{"formula": "iron orthosilicate", "sg": "Pnma, no. 62", "experimental value": "ordered moment 3.9 μB (olivine, for Fe, Fe II site, neutron diffraction)", "xc": "BEEF-vdW", "spin moment per Fe atom [μB]": 3.37}
{"formula": "orthoferrosilite (ferrous metasilicate)", "xc": "HSE06+D3", "remark": "D3 may have made this false", "spin moment per Fe atom [μB]": 3.47}
{"formula": "iron oxychloride", "sg": "Pmmn, no. 59", "xc": "BEEF-vdW", "spin moment per Fe atom [μB]": 3.53}
{"formula": "inverse spinel iron orthotitanate", "sg": "Imma, no. 74", "experimental value": "Fe2TiO4 (phase not stated): ordered moment 4.2 μB (for Fe, 4.2 K)", "xc": "vdW-DF2", "spin moment per Fe atom [μB]": 3.25}